Simulation summary

## AgZn3InS5 (space group P1, No. 1), V_Zn, 1a position with (x, y, z) = (0.5, 0.34, 0.01)
r2SCAN with HSE06 band edges results
remark: further charges may be stable
E_ZPL (electron capture, initial charge -1): 1.44 eV
lattice reorganization energy λ (e⁻ capture, initial q = -1): 0.30 eV
average phonon energy for electron capture in charge state -1: 27 meV
lower bound on the Huang–Rhys factor S for electron capture in charge state -1: 11.0
classical nonradiative multiphonon (NMP) barrier for electron capture in charge state -1: 1.11 eV
Eem (radiative e⁻ capture, initial charge -1): 1.15 eV

## Cu3Ga3SiSe8 (space group P-4, No. 81), F_Se, 4h position, fractional coordinates 0.25, 0.25, 0.39
r2SCAN with HSE06 band edges results
E_ZPL (hole capture, initial charge 0): 1.24 eV
lattice relaxation energy for hole capture by the 0 charge state: 0.50 eV
⟨ħω⟩ (h⁺ capture, initial q = 0): 14 meV
Huang–Rhys factor (lower bound) for hole capture in the 0 charge state: 35.8
classical activation barrier to radiationless hole capture at a centre of charge 0: 0.28 eV
vertical emission energy for radiative hole capture by the 0 state: 0.75 eV

## CaTa2O(P4O13)(P2O7) (space group C2/m, No. 12), Ca_i
r2SCAN with HSE06 band edges results
remark: further charges may be stable
E_ZPL (hole capture, initial charge +1): 3.57 eV
lattice relaxation energy for hole capture by the +1 charge state: 0.94 eV
⟨ħω⟩ (h⁺ capture, initial q = +1): 129 meV
classical activation barrier to radiationless hole capture at a centre of charge +1: 1.84 eV
vertical emission energy for radiative hole capture by the +1 state: 2.63 eV
PL FWHM (300 K, hole capture, initial charge +1): 0.82 eV

## ZrO2 (space group P42/nmc), interstitial Ni
HSE06 results
remark: further charges may be stable
E_ZPL (hole capture, initial charge +1): 3.55 eV
lattice relaxation energy for hole capture by the +1 charge state: 1.41 eV
⟨ħω⟩ (h⁺ capture, initial q = +1): 54 meV
Huang–Rhys factor (lower bound) for hole capture in the +1 charge state: 26.2
classical activation barrier to radiationless hole capture at a centre of charge +1: 0.81 eV
vertical emission energy for radiative hole capture by the +1 state: 2.13 eV

## Cd2SnSiAs4 (space group I-4, No. 82), V_Sn
r2SCAN+rVV10 with HSE06 band edges results
remark: further charges may be stable
E_ZPL (electron capture, initial charge +2): 0.55 eV
lattice reorganization energy λ (e⁻ capture, initial q = +2): 0.40 eV
average phonon energy for electron capture in charge state +2: 17 meV
lower bound on the Huang–Rhys factor S for electron capture in charge state +2: 22.8
classical nonradiative multiphonon (NMP) barrier for electron capture in charge state +2: 0.01 eV

## cerussite (PbCO3) (space group Pnma, No. 62), Cu_i
r2SCAN with HSE06 band edges results
E_ZPL (electron capture, initial charge +2): 3.16 eV
lattice reorganization energy λ (e⁻ capture, initial q = +2): 1.58 eV
Eem (radiative e⁻ capture, initial charge +2): 1.57 eV
emission bandwidth at room temperature for electron capture by a center of charge +2: 0.80 eV

## chalcopyrite MgGeP2, O_P
r2SCAN with HSE06 band edges results
E_ZPL (hole capture, initial charge -1): 1.24 eV
lattice relaxation energy for hole capture by the -1 charge state: 0.45 eV
⟨ħω⟩ (h⁺ capture, initial q = -1): 29 meV
Huang–Rhys factor (lower bound) for hole capture in the -1 charge state: 15.8
classical activation barrier to radiationless hole capture at a centre of charge -1: 0.34 eV
vertical emission energy for radiative hole capture by the -1 state: 0.79 eV

## yttrium aluminium monoclinic (Y4Al2O9), N_O, 4e Wyckoff site, (x, y, z) = (0.43, 0.24, 0.62)
r2SCAN with HSE06 band edges results
E_ZPL (electron capture, initial charge 0): 3.63 eV
lattice reorganization energy λ (e⁻ capture, initial q = 0): 1.36 eV
average phonon energy for electron capture in charge state 0: 64 meV
lower bound on the Huang–Rhys factor S for electron capture in charge state 0: 21.2
Eem (radiative e⁻ capture, initial charge 0): 2.26 eV

## thortveitite-type Lu2Si2O7, Cl_O, 8j, frac. coords. 0.24 0.15 0.22
r2SCAN with HSE06 band edges results
E_ZPL (hole capture, initial charge -1): 4.58 eV
lattice relaxation energy for hole capture by the -1 charge state: 1.36 eV
⟨ħω⟩ (h⁺ capture, initial q = -1): 70 meV
Huang–Rhys factor (lower bound) for hole capture in the -1 charge state: 19.5
vertical emission energy for radiative hole capture by the -1 state: 3.22 eV

## 2H delafossite CuInO2, C_O
r2SCAN with HSE06 band edges results
E_ZPL (hole capture, initial charge -1): 1.28 eV
lattice relaxation energy for hole capture by the -1 charge state: 0.29 eV
⟨ħω⟩ (h⁺ capture, initial q = -1): 39 meV
Huang–Rhys factor (lower bound) for hole capture in the -1 charge state: 7.3
classical activation barrier to radiationless hole capture at a centre of charge -1: 0.87 eV
vertical emission energy for radiative hole capture by the -1 state: 1.00 eV

## Sr2NbN3 (space group C2/c, No. 15), C_N, 4e Wyckoff site, (x, y, z) = (0, 0.59, 0.25)
r2SCAN with HSE06 band edges results
E_ZPL (electron capture, initial charge 0): 2.44 eV
lattice reorganization energy λ (e⁻ capture, initial q = 0): 0.36 eV
average phonon energy for electron capture in charge state 0: 68 meV
lower bound on the Huang–Rhys factor S for electron capture in charge state 0: 5.3
classical nonradiative multiphonon (NMP) barrier for electron capture in charge state 0: 3.04 eV
Eem (radiative e⁻ capture, initial charge 0): 2.09 eV

## BaGeF6 (space group R-3m, No. 166), V_F
r2SCAN with HSE06 band edges results
E_ZPL (hole capture, initial charge 0): 5.37 eV
lattice relaxation energy for hole capture by the 0 charge state: 2.62 eV
⟨ħω⟩ (h⁺ capture, initial q = 0): 47 meV
Huang–Rhys factor (lower bound) for hole capture in the 0 charge state: 55.6
classical activation barrier to radiationless hole capture at a centre of charge 0: 0.72 eV
vertical emission energy for radiative hole capture by the 0 state: 2.74 eV

## pyrophyllite dehydroxylate (Al2Si4O11), Cl_O, 1a position with (x, y, z) = (0, 0, 0)
r2SCAN+rVV10 with HSE06 band edges results
remark: further charges may be stable
E_ZPL (hole capture, initial charge -1): 4.40 eV
lattice relaxation energy for hole capture by the -1 charge state: 1.90 eV
⟨ħω⟩ (h⁺ capture, initial q = -1): 55 meV
Huang–Rhys factor (lower bound) for hole capture in the -1 charge state: 34.6
classical activation barrier to radiationless hole capture at a centre of charge -1: 0.83 eV
vertical emission energy for radiative hole capture by the -1 state: 2.51 eV

## BeZnSi2As4 (space group I-4), P on Si's site, site 2d at 0 0.5 0.75
r2SCAN with HSE06 band edges results
E_ZPL (hole capture, initial charge 0): 1.35 eV
lattice relaxation energy for hole capture by the 0 charge state: 0.19 eV
⟨ħω⟩ (h⁺ capture, initial q = 0): 29 meV
Huang–Rhys factor (lower bound) for hole capture in the 0 charge state: 6.6
classical activation barrier to radiationless hole capture at a centre of charge 0: 1.72 eV
vertical emission energy for radiative hole capture by the 0 state: 1.16 eV

## B-Ta2O5 (space group C2/c), Ge on Ta's site
r2SCAN with HSE06 band edges results
E_ZPL (electron capture, initial charge 0): 3.65 eV
average phonon energy for electron capture in charge state 0: 65 meV

## rock salt MgSe (space group Fm-3m, No. 225), Sc_Mg
r2SCAN with HSE06 band edges results
remark: further charges may be stable
E_ZPL (hole capture, initial charge 0): 2.15 eV
lattice relaxation energy for hole capture by the 0 charge state: 0.40 eV
⟨ħω⟩ (h⁺ capture, initial q = 0): 32 meV
Huang–Rhys factor (lower bound) for hole capture in the 0 charge state: 12.7
classical activation barrier to radiationless hole capture at a centre of charge 0: 1.88 eV
vertical emission energy for radiative hole capture by the 0 state: 1.74 eV